Simulation summary

r2SCAN run on MgAg12In3 [P4/mmm] finished: ε′(633 nm) = -19, dielectric loss factor ε″ at 633 nm wavelength = 6.2
r²SCAN+rVV10 with HSE06 band edges run on LiF(110) (rock salt structure)/NiAl(110) interface finished: Schottky barrier height for electrons = 5.67 eV
r²SCAN+SOC run on tetragonal Cd₂SnSiP₄ [I4̄], holes finished: thermopower at 900 K for a doping level of 1e+18 cm⁻³ = 737 μV/K, thermopower at 900 K for a doping level of 1e+19 cm⁻³ = 539 μV/K, thermopower at 900 K for a doping level of 1e+20 cm⁻³ = 343 μV/K, thermopower at 900 K for a doping level of 1e+21 cm⁻³ = 161 μV/K
r²SCAN+U run on monoclinic GaV₃O₉ [C2/c] finished: E_f = -2.27 eV per atom
r2SCAN run on Ni3Sn-type GdAl₃ finished: shear modulus of elasticity = 47 GPa, E = 116 GPa
r2SCAN run on monoclinic Ca₃Al₂As₄ [C2/c], for T = 600 K finished: lattice thermal conductivity κ_L = 1.1 W/mK, isotopically pure κ_ph = 1.1 W/mK, lattice thermal conductivity at a grain size of 100 nm = 0.95 W/mK, lattice heat diffusivity = 0.65 mm²/s, isochoric heat capacity per unit volume = 1.68 MJ/(m³ K), heat-capacity-weighted phonon–phonon linewidth in per cent of frequency = 5.1
r2SCAN run on tetragonal Fe₄Al₃B₂ [P4/mmm] finished: Fe 3d projected DOS at the Fermi level (states/eV per Fe atom) = 0.52, Al 3p projected DOS at the Fermi level (states/eV per Al atom) = 0.080, B 2p projected DOS at the Fermi level (states/eV per B atom) = 0.095
r2SCAN run on B2 NiMn [Pm-3m] finished: net magnetization = 2.42 Bohr magnetons per atom